Simulation summary

Q: What does r²SCAN give for Co4SnS8 [F-43m] (at 300 K)?
A: The frequency at 50% cumulative lattice thermal conductivity is 58 cm-1 and the frequency at 90% cumulative lattice thermal conductivity is 123 cm-1.

Task: estimate the r2SCAN+U result for Mn(SeO3)2 [P2_1/c] (evaluated at temperature T = 600 K).
Answer: frequency at 50% cumulative lattice thermal conductivity 54 cm-1 and frequency at 90% cumulative lattice thermal conductivity 146 cm-1

Task: estimate the r²SCAN result for Ca3AlAs3 [Pnma] (at 300 K).
Answer: frequency at 50% cumulative lattice thermal conductivity 57 cm-1 and frequency at 90% cumulative lattice thermal conductivity 133 cm-1

Q: What does r2SCAN+rVV10 give for Ba2AuTe2F2 [P-4m2] (evaluated at temperature T = 300 K)?
A: The frequency at 50% cumulative lattice thermal conductivity is 25 cm-1 and the frequency at 90% cumulative lattice thermal conductivity is 69 cm-1.

Q: What does r2SCAN+U give for β′-LiNiPO4 (evaluated at temperature T = 600 K)?
A: The frequency at 50% cumulative lattice thermal conductivity is 101 cm-1 and the frequency at 90% cumulative lattice thermal conductivity is 263 cm-1.

Task: estimate the r²SCAN result for ZnInON [Pmc21] (at 600 K).
Answer: frequency at 50% cumulative lattice thermal conductivity 51 cm-1 and frequency at 90% cumulative lattice thermal conductivity 138 cm-1

Q: What does r2SCAN+rVV10 give for ZrP2S7 [Fddd] (evaluated at temperature T = 600 K)?
A: The frequency at 50% cumulative lattice thermal conductivity is 34 cm-1 and the frequency at 90% cumulative lattice thermal conductivity is 100 cm-1.

Q: What does r²SCAN give for ThWO4(TeO3) [P21/c] (at 600 K)?
A: The frequency at 50% cumulative lattice thermal conductivity is 64 cm-1 and the frequency at 90% cumulative lattice thermal conductivity is 481 cm-1.